Calculated properties

1. C15 UAl2, +0.8% axial strain in the [001] direction: PET-OMat-S (machine-learned potential) E_strain 0.709 meV per atom, uniaxial tensile stress (negative in compression) 1.468 GPa
2. rubidium cerium plutonium sulfide (Rb3Ce2PuS6) (C2/m): r²SCAN+rVV10 electron DOS effective mass 12 m0, effective density of states in the conduction band at 300 K 1.1e+21 cm^-3, E(next same-spin CB) − E(lowest CB) 0.08 eV, separation between the spin-up and spin-down conduction band minima 0.62 eV, hole density-of-states effective mass 14 m0, effective density of states at the valence band edge at 300 K 1.3e+21 cm^-3